DFT results

gamma-triphosphorus pentanitride (space group Imm2, no. 44), conduction-band electrons by HSE06 + SOC → (PF/τ)_max (300 K) 13 ×10¹⁰ W/(m K² s), (PF/τ)_max (600 K) 24 ×10¹⁰ W/(m K² s), (PF/τ)_max (900 K) 35 ×10¹⁰ W/(m K² s)
V3S4 (space group C2/m), at 600 K by r2SCAN → percentage ratio of third-order to harmonic forces under classical thermal sampling 23, percent of heat-carrying phonon scattering due to four-phonon processes 8, Wigner coherence term as a percentage of total κ_L 3
antimony telluroiodide (SbTeI) (space group C2/m, no. 12), at 600 K by r2SCAN+rVV10 → median MFP of heat-carrying phonons 5.3 nm, median speed of heat-carrying phonons 1.3 km s⁻¹, median phonon scattering time for heat-carrying modes 4.2 ps
thortveitite-type zinc pyrophosphate by r2SCAN → lowest optical-branch frequency at the BZ center (negative for an imaginary mode) 77.68 cm^-1
MoTi2Al (space group Fm-3m, no. 225), on the lattice of MoMn2Al by r2SCAN → lowest optical-branch frequency at the BZ center (negative for an imaginary mode) 205.8 cm^-1
KSb2(PO4)(SO4)2 (space group P-1) by r2SCAN → single-crystal elastic constant C44 18.7 GPa, single-crystal elastic constant C55 19.0 GPa, single-crystal elastic constant C66 17.6 GPa, single-crystal elastic constant C14 1.9 GPa, single-crystal elastic constant C15 -0.2 GPa, single-crystal elastic constant C16 1.0 GPa
YIrGa2 (space group Cmcm, no. 63) by r2SCAN → CIELAB lightness 78, CIELAB a* -1, CIE 1976 b* coordinate 8, metric chroma C*_ab 8
VCrMn3 (space group Cmcm) by r2SCAN → magnetic moment per atom 0.00 μ_B/atom
Al2BiSb (space group I-42d, no. 122), hydrogen interstitial defect (H_i) by HSE06 → (1+/1-) thermodynamic transition level above the valence band edge 0.44 eV, (1+/1-) thermodynamic transition level below the conduction band edge 0.83 eV
cubic double perovskite Rb2KBiF6 by r2SCAN shifted to the HSE06 gap + SOC → E_onset (direct absorption, α = 10/μm) 5.40 eV, direct absorption coefficient at 589 nm 0.00 per μm, photovoltaic efficiency limit of a 0.5 μm film from direct optical transitions 0.0 %
Zr2Nb2Pt (space group I4/mmm, no. 139) by r2SCAN → formation enthalpy -0.48 eV per atom
La4Si7 (space group C2/m, no. 12), neutral silicon monovacancy (V_Si), site 8j at 0.12 0.25 0.96, Si-rich by r2SCAN → defect formation energy without geometry optimisation 0.32 eV
Hf3Mn2Ga6 (space group Pmmn, no. 59) by r2SCAN → logarithmic derivative of the magnetic moment with respect to volume 1.11, inverse volume compressibility 110 GPa
Al3Cd on amorphous SiO2 by r2SCAN (remark: a learned potential made the glass) → effective metal work function 3.984 eV, work function of the metal surface exposed by separating the interface 4.084 eV, work of separation W_sep without relaxation 0.597 J/m2
FrHfCl14 (space group P1, no. 1) by r2SCAN+rVV10 → average QTAIM atomic volume of Fr 42.0 Å3, average QTAIM atomic volume of Hf 11.5 Å3, average QTAIM atomic volume of Cl 28.9 Å3
YAsOSe2 (space group P4/nmm, no. 129) by r2SCAN+rVV10 → number of electrons in occupied 2p states per O atom 4.9, occupied O 2p band centre relative to the VBM -3.59 eV, number of electrons in occupied 4p states per Se atom 4.4, occupied Se 4p band centre relative to the VBM -2.66 eV
Th5Pt4Cd (space group Pmmm, no. 47) by r2SCAN → density ρ 13.04 g/cm³, energy relative to the most stable decomposition products 136 meV/atom, crystal binding energy relative to isolated atoms 6.29 eV per atom, density of states at the Fermi level 0.78 per eV per atom
RbNiFeF6 (space group P312, no. 149) by r2SCAN+U → fully spin-polarised energy range at the top of the valence band 0.16 eV, opposite-spin conduction band edge above the CBM 2.00 eV
Ag7Al (space group I4/mmm, no. 139), (100) surface, 6.1 Å film by EV93 → density of electronic states g(E) within roughly 0.2 eV on either side of the Fermi level 0.310 states/eV per atom
Cs5IrO6 (space group C2/m, no. 12) by r2SCAN → DOS at E_F 0.45 per eV per atom
umbite (K2ZrSi3O9·H2O) by r2SCAN → energy above the convex hull 0.0 meV/atom, crystal binding energy relative to isolated atoms 5.76 eV per atom, density ρ 2.80 g/cm³; vs measured: density 2.79 g/cm³ (umbite, single crystal)
Y2SnTe4 (space group C2/m, no. 12), positive charge carriers (holes) by HSE06 + SOC → (S²σ/τ)_max at room temperature subject to abs(S) ≥ 100 μV/K 3.4 ×10¹⁰ W/(m K² s)
a-GeO2, fluorine interstitial defect (F_i), mean over sites by r2SCAN (remark: the same calculation in HSE06 failed its lab check; a learned potential made the glass) → (0/1-) thermodynamic transition level above the valence band edge 0.93 eV
CsHoSiS4 (space group P212121, no. 19) by r2SCAN+rVV10 and r2SCAN → Fröhlich polaron constant α of conduction electrons 4.29, polaron binding energy E_pol (electron) 111 meV, Fröhlich electron-phonon coupling parameter for holes 4.41, E_b (hole polaron) 115 meV, effective LO phonon energy ħω_LO 25 meV
C14 TiCr2 (space group P63/mmc), -1% biaxial strain in the (0001) plane by WC → density of electronic states g(E) within roughly 0.4 eV on either side of the Fermi level 0.779 states/eV per atom
FrAuTl2 (space group Cmcm, no. 63) by r2SCAN → average QTAIM atomic volume of Fr 44.0 Å3, average QTAIM atomic volume of Au 29.9 Å3, average QTAIM atomic volume of Tl 34.2 Å3
AlGeSe3 (space group P-31m, no. 162) by r2SCAN+rVV10 → lattice contribution to the thermal conductivity along a at room temperature (Boltzmann transport, r2SCAN functional) 8.76 W/(m K), b-axis lattice thermal conductivity at room temperature from the Boltzmann transport equation with r2SCAN 8.76 W/(m K), κ_L along c at room temperature (r2SCAN-BTE) 1.60 W/(m K), thermal-conductivity-weighted median phonon mean free path at room temperature from r2SCAN BTE calculations 73.3 nm, isotropic average of the lattice thermal conductivity tensor at room temperature without isotopic disorder (phonon Boltzmann equation, r2SCAN meta-GGA) 6.47 W/(m K), proportion of heat-carrying phonon scattering due to four-phonon interactions in an r2SCAN BTE calculation at room temperature 3.4 %
C4H6Cl2N2OV (space group P-1, no. 2) by r2SCAN+rVV10 → single-crystal elastic constant C24 0.0 GPa, single-crystal elastic constant C25 -5.0 GPa, single-crystal elastic constant C26 -3.0 GPa, single-crystal elastic constant C34 -2.4 GPa, single-crystal elastic constant C35 -3.2 GPa, single-crystal elastic constant C36 4.4 GPa
CaCu (space group Cmcm, no. 63) by r2SCAN → ε_2 at 3 eV excluding the intraband (Drude) term 4.3, ε_2 at 5 eV excluding the intraband (Drude) term 3.1
Ti2FeNi9 (space group P4/mmm, no. 123) by r2SCAN + SOC → orbital moment of Ti for c-axis magnetisation -0.002 μB, m_L(Ti) with spins along the a direction -0.002 μB
AgSnF6 (space group P-1, no. 2) by PBEsol+U → wavenumber of the highest-lying longitudinal polar phonon 627 cm^-1
Sb2TeSe2 (space group R3m, no. 160), substitutional fluorine on the tellurium site (F_Te), in the growth that favours it most by r2SCAN+rVV10 with HSE06 band edges → E_form at the VBM (q = +1) 0.89 eV, E_form at the VBM (q = -1) 1.93 eV